KCr$_{3}$Se$_{3}$ [P6$_{3}$/m] (at 600 K) was studied in r2SCAN meta-GGA, where its lattice thermal conductivity (κ$_{l}$) along [100] equals 0.28 W/m-K, its κ$_{L}$ along b equals 0.28 W/m-K and its lattice thermal conductivity along the c axis equals 2.4 W/m-K.
C$_{8}$H$_{6}$Br$_{2}$Cu$_{2}$N$_{4}$ [P2$_{1}$/c] was studied in r2SCAN+rVV10, where its single-crystal elastic constant C11 equals 23.5 GPa, its single-crystal elastic constant C12 equals 20.2 GPa, its single-crystal elastic constant C13 equals 19.8 GPa, its single-crystal elastic constant C22 equals 21.9 GPa, its single-crystal elastic constant C23 equals 17.2 GPa and its single-crystal elastic constant C33 equals 29.9 GPa.
ordered PtSb$_{0.5}$P$_{1.5}$ [P2$_{1}$] was studied in r2SCAN+rVV10, where its E$_{form}$ equals -0.6 eV per atom.
Within r2SCAN meta-GGA, GdHg [Pm$\bar{3}$m] is found to have a reflectance at a wavelength of 450 nm of 46 %, a reflectance at a wavelength of 550 nm of 53 %, a reflectance at a wavelength of 633 nm of 57 % and a reflectance at a wavelength of 650 nm of 59 %.
Within r2SCAN+rVV10, the (131) surface of Sc$_{2}$Te$_{3}$ (scandium(III) telluride) [C2/m] (top layer Sc$_{2}$Te$_{3}$, then Sc$_{2}$Te$_{3}$) is found to have a Δz of surface Sc (positive away from the slab center) of -0.19 angstrom.
C$_{17}$H$_{14}$O$_{6}$ [P$\bar{1}$] was studied in HSE06 hybrid DFT, where its calculated energy gap equals 3.0 eV.
Within r2SCAN+rVV10, the (101) surface of PtPS$_{4}$ [P$\bar{1}$] (top layer S, then S and 2 S) is found to have an electron work function of 6.1 eV.
Within HSE06 hybrid DFT, Cs$_{3}$LaNd$_{2}$Se$_{6}$ [C2/m] (remark: 4f levels left out) is found to have a calculated smallest valence-to-conduction band separation at the same k-point of 2.98 eV.
CaLa$_{2}$Te$_{4}$ [I$\bar{4}$2d] was studied in an optimally tuned hybrid (PBE-based, with a spin-orbit correction), where its calculated E$_{g}$^dir − E$_{g}$ (optimally tuned hybrid) equals 0.00 eV.
BaPaUO$_{6}$ [P$\bar{3}$1c] was studied in r2SCAN meta-GGA, where its saturation magnetization equals 0.070 T.
Within r2SCAN+U, CeMoBO$_{6}$ [P2$_{1}$/c] (remark: One compound that might be among its lowest competing phases, CeMo16O44 (space group R-3, with 61 atoms in its primitive cell), went uncalculated, so the energy above the hull may be too low) is found to have an energy above the convex hull of 5 meV per atom.
Within r2SCAN meta-GGA, Sr$_{2}$Zn$_{2}$Sb$_{2}$O [P6$_{3}$/mmc] is found to have an in-plane electron effective mass m*$_{ab}$ of 0.21 m0 and an electron effective mass along the c axis of 0.77 m0.
Ba3Si2P4 [C2/c] was studied in r2SCAN+rVV10, where its hole effective mass along the b axis equals 0.50 m0, its m$_{h}$ at 17° to [001] equals 1.4 m0 and its hole effective mass at 17° from the normal to the bc plane equals 3.0 m0.
Within r2SCAN+U, FeSc(AsO$_{4}$)$_{2}$ [I$\bar{4}$m2] (at 600 K) is found to have a median heat-carrier MFP of 2.0 nm, a median v$_{g}$ (heat carriers) of 2.9 km/s and a thermal-conductivity-weighted median phonon lifetime of 0.68 ps.
The (111) surface of γ-nickel (18.0 Å film) was studied in GGA-PBEsol, where its surface energy equals 2.3 J m-2. In the lab, Ni (Fm-3m) shows a mean surface energy of 2.28 J/m².
Sr2IrPt3Si4 [P-4m2] was studied in r2SCAN meta-GGA, where its electronic DOS at the Fermi energy equals 0.35 per eV per atom.
C$_{2}$H$_{6}$N$_{4}$S$_{2}$ (2,5-dithiobiurea) [C2/c] was studied in r2SCAN+rVV10, where its energy above the convex hull equals 111 meV per atom, its cohesive energy per atom equals 4.05 eV per atom and its ρ equals 1.66 g/cm³.
Ti$_{6}$IrAs$_{2}$ [P$\bar{6}$2m] was studied in r2SCAN meta-GGA, where its magnetic moment equals 0.0 μB per atom.
ordered Ta$_{0.5}$Nb$_{0.5}$C [P6$_{3}$/mmc] was studied in r2SCAN meta-GGA, where its E$_{form}$ equals -0.7 eV per atom.
CsSnPS$_{4}$ [Pnma] was studied in r2SCAN+rVV10, where its average volume of cesium atoms by Bader partitioning equals 37.5 Å^3, its average volume of tin atoms by Bader partitioning equals 22.7 Å^3, its average volume of phosphorus atoms by Bader partitioning equals 9.7 Å^3 and its average volume of sulfur atoms by Bader partitioning equals 29.8 Å^3.
Within r2SCAN meta-GGA, GaAl$_{2}$P$_{2}$Sb [I$\bar{4}$m2] is found to have a volume per atom of 23 Å³ per atom.
NbNiSi [Pnma] was studied in r2SCAN meta-GGA, where its smallest principal plasma frequency equals 2.18 eV, its max. eigenvalue of the ω$_{p}$ tensor equals 2.93 eV, its plasma frequency for light polarized along a equals 2.93 eV, its plasma frequency along the b axis equals 2.18 eV, its plasma energy along the c direction equals 2.65 eV and its rms Fermi velocity equals 2.34 10⁵ m/s.
Within PET-MAD-S 1.6 (machine-learned potential), ScZr4In [Cmmm] (remark: without LO-TO splitting) is found to have a maximum zone-center phonon frequency (no LO-TO splitting) of 193 cm⁻¹.
BiB3O6 [Pca21] was studied in r2SCAN meta-GGA (remark: signs depend on the cell's orientation), where its SHG coefficient d$_{31}$ equals 2.51 pm/V, its SHG coefficient d$_{32}$ equals 1.91 pm/V and its SHG coefficient d$_{33}$ equals -1.02 pm/V.